Mg2TiSiO6 (R3) by r²SCAN+rVV10 → unit cell volume (hexagonal axes) 281.7 Å³, number of formula units Z 3
tetragonal LiNa2 (I4/mcm) by GGA-PBEsol → unit cell volume (Z = 4) 380.8 Å³
monoclinic AgMn2AsSe (Cm) by r²SCAN+rVV10 → unit cell volume 216.5 Å³, number of atoms in the cell 10
orthorhombic LiB2CN (Pbcm) by r²SCAN+rVV10 → unit cell volume 170.4 Å³, number of formula units Z 4
B27 HfB by DFT-LDA → unit cell volume (8 atoms) 98.96 Å³, volume per atom 12.37 Å³
tetragonal Bi2ZnMgLi2 (P-4m2) by PET-OMat-S (machine-learned potential) → unit cell volume 152.7 Å³, number of formula units Z 1, volume per atom 25.44 Å³
tetragonal HfCaSb (P4/nmm) by OFR2 → unit cell volume (6 atoms) 152.9 Å³
Zr3RuPd2Al3 (P-62m) by optB88-vdW → unit cell volume (9 atoms) 159.6 Å³, volume per atom 17.74 Å³